DFT results

DFT-PBE run on WMo4B3 [No. 140] finished: unit-cell volume (32 atoms) = 381.1 Å³, volume per atom = 11.91 Å³
DFT-r2SCAN run on Ti2TaN3 [C2/m] finished: unit-cell volume = 237.4 Å³, number of atoms in the cell = 24, volume per atom = 9.890 Å³
DFT-r2SCAN run on Ca3MgAsSe2Cl [No. 71] finished: unit-cell volume (16 atoms) = 395.8 Å³
PET-OMat-S (machine-learned potential) run on AlAs finished: unit-cell volume = 188.4 Å³, number of formula units Z = 4
MACE-MPA-0 (machine-learned potential) run on TaWN [No. 129] finished: unit-cell volume = 74.32 Å³, number of atoms in the cell = 6
r²SCAN+SOC run on Ti5W [No. 65] finished: unit-cell volume (Z = 2) = 203.8 Å³
DFT-PBEsol run on La3Pb [No. 221] finished: unit-cell volume = 123.8 Å³, number of formula units Z = 1, volume per atom = 30.94 Å³
vdW-DF3-opt2 run on cubic KCdF3 [Pm-3m] finished: unit-cell volume (5 atoms) = 85.15 Å³, volume per atom = 17.03 Å³
DFT-r2SCAN run on KCo2P2 [No. 139] finished: unit-cell volume (Z = 2) = 175.0 Å³
PBE+D3(BJ) run on Mo4Se3 [No. 166] finished: unit-cell volume (hexagonal axes) = 352.5 Å³, number of atoms in the cell = 21
DFT-r2SCAN run on Hf4Ge5Te3 [C2/m] finished: unit-cell volume (48 atoms) = 995.5 Å³
r²SCAN+U run on Ba4CoNbO8 [No. 65] finished: unit-cell volume (28 atoms) = 443.0 Å³
DFT-PBEsol run on SiGe [P3m1] finished: unit-cell volume = 171.6 Å³, number of formula units Z = 4
r²SCAN+rVV10 run on TlScO2 [No. 59] finished: unit-cell volume = 129.3 Å³, number of formula units Z = 2
optB88-vdW run on In5GaPAs5 [No. 156] finished: unit-cell volume (12 atoms) = 341.7 Å³
r²SCAN+rVV10 run on HfZrTaSe6 [No. 8] finished: unit-cell volume (18 atoms) = 435.0 Å³
GFN1-xTB (tight binding) run on WMoS4 [C2/m] finished: unit-cell volume (24 atoms) = 415.8 Å³
DFT-r2SCAN run on Li3SbO3 [No. 148] finished: unit-cell volume (hexagonal axes, Z = 6) = 595.6 Å³
SevenNet-l3i5 (machine-learned potential) run on Na2HfF6 [No. 71] finished: unit-cell volume = 230.3 Å³, number of formula units Z = 2, volume per atom = 12.80 Å³
PET-OMat-S (machine-learned potential) run on Pd12Al3Cd [No. 229] finished: unit-cell volume (32 atoms) = 487.7 Å³
PET-OMat-S (machine-learned potential) run on austenite (Fe) (remark: not the ground state) finished: unit-cell volume = 41.33 Å³, number of atoms in the cell = 4
r²SCAN+rVV10 run on MnTaS4 [Pmn21] finished: unit-cell volume (24 atoms) = 459.6 Å³, volume per atom = 19.15 Å³
DFT-HSE06 run on TiCu2Ga [No. 225] finished: unit-cell volume (16 atoms) = 215.2 Å³
GFN1-xTB (tight binding) run on Ga2In3BN6 [No. 38] finished: unit-cell volume (Z = 2) = 310.1 Å³